Computed values

Formula	Space group	Method	Remark	Result
CuCd3O4	C2/m, #12	PBE+D3	other calculations of this phase find no net moment	magnetic moment per formula unit 1.02 μB
Pd3LaS4	Pm-3n, #223	PBE	-	total magnetic moment per formula unit 0.00 μB
V3CuO8	P-1, #2	r²SCAN+rVV10	-	net moment 0.00 μB/formula unit
In2SiO5	Pbcm, #57	r²SCAN	-	magnetic moment per formula unit 0.00 μB
thortveitite-type Ca2As2O7	C2/m, #12	r²SCAN+rVV10	-	net moment 0.00 μB/formula unit
Ti5Co11	P4mm	PBEsol	another spin order may be lower	magnetic moment 6.51 μB/formula unit
Fe5Si2P	I4/mcm, #140	r²SCAN	-	net magnetic moment 10.37 μB/formula unit
TiLi2Cs2O4	Ibam, #72	r²SCAN	-	magnetic moment per formula unit 0.00 μB
AmGeF7	P21	r²SCAN	-	magnetic moment 6.00 μB per formula unit
PaKN2	R-3m, #166	r²SCAN	-	net moment per formula unit 0.00 μB
Sc3Al	P63/mmc	r²SCAN	-	total spin moment 1.6 μB/formula unit
Ba3N10	C2/m	r²SCAN	-	magnetic moment 0.00 μB/formula unit
Zn4CsSb3	P-43m, #215	r²SCAN	-	magnetic moment 0.00 μB/formula unit
Co4Zr5	I-43m, #217	r²SCAN	-	net magnetic moment 4.19 μB/formula unit
Na2Hg7	R-3m	r²SCAN	-	total magnetic moment per formula unit 0.00 μB
SnInAu3Co3	Pmm2, #25	PBEsol	another spin order may be lower	total magnetic moment 4.74 μB per formula unit
Ag2Pd3Ni5	C2, #5	PBEsol	doubtful: it relaxed to a cell whose proportions differ from the given one's by over 8%; another spin order may be lower	total magnetic moment 3.72 μB per formula unit
NiGe2O6	Pnma	r²SCAN	-	total magnetic moment 0.00 μB per formula unit
Bi2VLu	P21/m, #11	r²SCAN+rVV10	-	net magnetic moment per formula unit 0.00 μB
ZrLa2O5	Pnma, #62	HSE06	-	net magnetic moment 0.00 μB/formula unit
Mo2WN6	P3m1, #156	r²SCAN	-	total magnetic moment 0.00 μB/formula unit
AuTeI	P21/c, #14	optB86b-vdW	-	total magnetic moment 0.00 μB per formula unit
Co2PtNi6	C2/m	PBEsol	-	total magnetic moment per formula unit 7.69 μB
Ti3O2N2H	P-3m1	PBE	-	total magnetic moment 0.00 μB/formula unit